Calculated properties

- Mg₃HfZrTiN₆ [C2]: r2SCAN mean electronic relative permittivity 8.310, long-wavelength refractive index (mean over directions) 2.883
- CdHgZn₂S₄ [P4̄2m]: PBEsol (remark: doubtful) mean electronic relative permittivity 7.199, mean lattice thermal conductivity at 300 K 4.250 W/(m K), lattice thermal conductivity across the c axis at 300 K 4.652 W/(m K), lattice thermal conductivity along the c axis at 300 K 3.446 W/(m K), mean lattice thermal conductivity at 300 K with a single isotope of each element 4.395 W/(m K), long-wavelength refractive index (mean over directions) 2.683
- RbNaSn₂Cl₆ [R3]: SG4 (remark: doubtful) mean electronic relative permittivity 3.246, long-wavelength refractive index (mean over directions) 1.802, birefringence (extraordinary less ordinary index) -0.033
- Cd2Zn3S3Se2 [R3m]: PBEsol (remark: doubtful) mean electronic relative permittivity 7.018, long-wavelength refractive index (mean over directions) 2.649
- NaK₃Br₄ [Cmmm]: r2SCAN mean electronic relative permittivity 2.509, long-wavelength refractive index (mean over directions) 1.584
- Ag₄TiS₄ [I4̄2m]: PBEsol mean electronic relative permittivity 8.262, long-wavelength refractive index (mean over directions) 2.874
- HgYOSe [C2]: PBEsol mean electronic relative permittivity 8.328, long-wavelength refractive index (mean over directions) 2.886
- CdGa₂O₄ [P4̄2m], biaxially strained by +2.4% in the (001) plane: LDA mean electronic relative permittivity 4.045, long-wavelength refractive index (mean over directions) 2.011
- PbCd₄Te₂Se₃ [Cm]: PBEsol mean electronic relative permittivity 8.540, long-wavelength refractive index (mean over directions) 2.922
- Ag₂HSeI [P2₁/m], same cell size and shape as K₂HSeI: PBEsol (remark: doubtful: a control may not isolate what it is meant to, or may not be quite as described) mean electronic relative permittivity 4.378
- BaSrSe2O8 [P-3m1]: r2SCAN mean electronic relative permittivity 2.512, long-wavelength refractive index (mean over directions) 1.585, birefringence (extraordinary less ordinary index) -0.030
- Ga₃B₂P₅ [R3m]: PBEsol (remark: doubtful) mean electronic relative permittivity 10.62, mean lattice thermal conductivity at 300 K 31.58 W/(m K), lattice thermal conductivity across the c axis at 300 K 35.63 W/(m K), lattice thermal conductivity along the c axis at 300 K 23.50 W/(m K), mean lattice thermal conductivity at 300 K with a single isotope of each element 33.30 W/(m K), long-wavelength refractive index (mean over directions) 3.258
- PbFCl-type LaSeF [P4/nmm]: PBEsol (remark: doubtful) mean electronic relative permittivity 6.643, mean lattice thermal conductivity at 300 K 4.189 W/(m K), lattice thermal conductivity across the c axis at 300 K 4.368 W/(m K), lattice thermal conductivity along the c axis at 300 K 3.829 W/(m K), mean lattice thermal conductivity at 300 K with a single isotope of each element 4.229 W/(m K), long-wavelength refractive index (mean over directions) 2.578
- LiAg₂NbSeS₃ [Cm]: PBEsol mean electronic relative permittivity 4.656, long-wavelength refractive index (mean over directions) 2.158
- InYAl₂N₄ [P3m1], under biaxial strain of +3% in the (0001) plane, other dimensions fixed: PBEsol (remark: doubtful) mean electronic relative permittivity 6.584, long-wavelength refractive index (mean over directions) 2.566